According to DFT-r2SCAN, V₅Sb₄ (I4/m, #87) has a sum of the 0 K compliance matrix elements S11 and S12 of 7.75 1/TPa, a compliance coefficient S13 (0 K) of -2.40 1/TPa and a compliance coefficient S33 (0 K) of 10.5 1/TPa.
According to DFT-r2SCAN, CoNi₄ (R-3m, #166) has a sum of the 0 K compliance matrix elements S11 and S12 of 2.11 1/TPa, a compliance coefficient S13 (0 K) of -0.58 1/TPa and a compliance coefficient S33 (0 K) of 2.79 1/TPa.
At the DFT-r2SCAN level, β-moly disilicide shows a sum of the 0 K compliance matrix elements S11 and S12 of 2.32 1/TPa, a compliance coefficient S13 (0 K) of -0.67 1/TPa and a compliance coefficient S33 (0 K) of 2.67 1/TPa.
According to DFT-r2SCAN, ZrCoSi (Pnma) has a compliance coefficient S11 (0 K) of 4.02 1/TPa, a compliance coefficient S22 (0 K) of 6.74 1/TPa, a compliance coefficient S33 (0 K) of 6.09 1/TPa, a compliance coefficient S12 (0 K) of -0.54 1/TPa, a compliance coefficient S13 (0 K) of -1.38 1/TPa and a compliance coefficient S23 (0 K) of -3.30 1/TPa.